Formula & Space group & Theory & Remark & Result \\
\hline
CsLiAc2S4 & Cmcm & r2SCAN+rVV10 & - & energy above hull 9 meV/atom; cohesive energy 4.97 eV/atom; density 4.99 g/cm³; formation energy with spin-orbit coupling -2.170 eV/atom \\
triclinic LiV$_{3}$O$_{3}$F$_{7}$ & P1, No. 1 & r2SCAN+U & - & energy above hull 32 meV/atom; density 3.38 g/cm³ \\
EuBr3·6H2O & P2/c & r2SCAN+rVV10 & - & energy above hull 0.0 meV/atom; cohesive energy 3.61 eV/atom; density 3.09 g/cm³ \\
Fr2HgF4 & I4/mmm & r2SCAN meta-GGA & - & energy above hull 0.0 meV/atom; density 7.37 g/cm³; formation energy with spin-orbit coupling -2.358 eV/atom \\
monoclinic CdBr$_{2}$·2H$_{2}$O & C2/m, No. 12 & r2SCAN+rVV10 & - & energy above hull 21 meV/atom; cohesive energy 3.19 eV/atom; density 3.71 g/cm³ \\
monoclinic Cs$_{3}$Ba$_{2}$PuO$_{6}$ & C2/m, No. 12 & r2SCAN meta-GGA & - & energy above hull 0.0 meV/atom; cohesive energy 4.67 eV/atom; density 6.46 g/cm³; formation energy with spin-orbit coupling -2.500 eV/atom \\
triclinic C$_{16}$H$_{13}$IOSe & P$\bar{1}$, No. 2 & r2SCAN+rVV10 & - & energy above hull 218 meV/atom; cohesive energy 5.02 eV/atom; density 2.05 g/cm³; formation energy with spin-orbit coupling 0.006 eV/atom \\
α-Ce2S3 & Pnma & r2SCAN meta-GGA & One compound that might be among its lowest competing phases, Ce15S22 (structure by analogy, space group C2/m, with 37 atoms in its primitive cell), went uncalculated, so the energy above the hull may be too low & energy above hull 0.0 meV/atom \\